Calculated properties

According to DFT (PBEsol), Ge8SiC (Imm2) (-3.6% biaxial strain in the (001) plane, other dimensions held) has a min. optical phonon freq. at Γ (imag. as negative) of 47.49 cm⁻¹.
At the DFT (PBEsol) level, Sr$_{2}$AgAs (R-3m, #166) shows a min. optical phonon freq. at Γ (imag. as negative) of 63.78 cm⁻¹, an average lattice thermal conductivity at 300 K of 0.848 W/(m·K), a κ$_{L}$ perpendicular to c at 300 K of 0.912 W/(m·K), a phonon thermal conductivity along the c-axis at 300 K of 0.721 W/(m·K) and an average κ$_{L}$ at 300 K (isotopically pure) of 0.849 W/(m·K).
At the PET-OMAD-S (machine-learned potential) level, Ca$_{2}$Os$_{2}$Ge$_{2}$C (C2/m, #12) ([010]–[001] shear strain: +1.2%) shows a min. optical phonon freq. at Γ (imag. as negative) of 103.7 cm⁻¹.
At the PET-MAD-S 1.6 (machine-learned potential) level, Zr3Ti6CN2 (C2/m) (+1.6% biaxial strain in the (001) plane) shows a min. optical phonon freq. at Γ (imag. as negative) of 129.5 cm⁻¹.
At the DFT (PBEsol) level, NiAg$_{8}$ (I4/mmm, #139) shows a min. optical phonon freq. at Γ (imag. as negative) of 89.50 cm⁻¹.
According to hybrid DFT (HSE06), Rb$_{2}$PbCd$_{2}$S$_{4}$ (C2/m, #12) has a min. optical phonon freq. at Γ (imag. as negative) of 22.64 cm⁻¹.
According to DFT (PBEsol), Mg2Zn3Se4Te (R3m) (-1.2% uniaxial strain along [1-100]) has a min. optical phonon freq. at Γ (imag. as negative) of 23.36 cm⁻¹.
At the MACE-MPA-0 (machine-learned potential) level, RhCu2Al3 (Cmmm) shows a min. optical phonon freq. at Γ (imag. as negative) of 44.47 cm⁻¹.
According to B1WC, AlVO$_{4}$ (F-43m, #216) has a min. optical phonon freq. at Γ (imag. as negative) of 36.17 cm⁻¹.
At the DFT (r2SCAN) level, Sc$_{2}$Te$_{3}$ (R-3, #148) shows a min. optical phonon freq. at Γ (imag. as negative) of 75.43 cm⁻¹, an average lattice thermal conductivity at 300 K of 3.322 W/(m·K), a κ$_{L}$ perpendicular to c at 300 K of 3.579 W/(m·K), a phonon thermal conductivity along the c-axis at 300 K of 2.808 W/(m·K) and an average κ$_{L}$ at 300 K (isotopically pure) of 3.367 W/(m·K).
At the DFT (PBEsol) level, MgCdInBi (Pmmm, #47) (uniaxial ε_[001] = -2.4%, ε$_{⊥}$ = 0) shows a min. optical phonon freq. at Γ (imag. as negative) of 16.63 cm⁻¹.
At the DFT (PBEsol) level, KZnCoH$_{6}$ (P312, #149) shows a min. optical phonon freq. at Γ (imag. as negative) of 85.86 cm⁻¹, a relative permittivity ε$_{r}$ (electronic contribution, averaged over directions) of 4.332 and an orientationally averaged refractive index in the long-wavelength limit of 2.081.
At the DFT (PBEsol) level, Ni$_{2}$Al (I4/mmm, #139) shows a min. optical phonon freq. at Γ (imag. as negative) of 205.8 cm⁻¹.
According to SevenNet-0 (machine-learned potential), PbCd$_{2}$ZnSe$_{4}$ (Pm, #6) (under biaxial strain of +2.4% in the (001) plane) has a min. optical phonon freq. at Γ (imag. as negative) of 21.17 cm⁻¹.
According to DFT (PBEsol), Zn$_{3}$HgW$_{2}$O$_{8}$ (P1, #1) (uniaxial strain ε = -2.4% along [001]) has a min. optical phonon freq. at Γ (imag. as negative) of 34.97 cm⁻¹, a relative permittivity ε$_{r}$ (electronic contribution, averaged over directions) of 7.385 and an orientationally averaged refractive index in the long-wavelength limit of 2.717.
At the DFT (PBEsol) level, Be$_{3}$CdZn$_{2}$Te$_{6}$ (P3m1, #156) shows a min. optical phonon freq. at Γ (imag. as negative) of 24.46 cm⁻¹, a relative permittivity ε$_{r}$ (electronic contribution, averaged over directions) of 8.130, an average lattice thermal conductivity at 300 K of 6.431 W/(m·K), a κ$_{L}$ perpendicular to c at 300 K of 8.172 W/(m·K), an average κ$_{L}$ at 300 K (isotopically pure) of 6.821 W/(m·K) and an orientationally averaged refractive index in the long-wavelength limit of 2.851.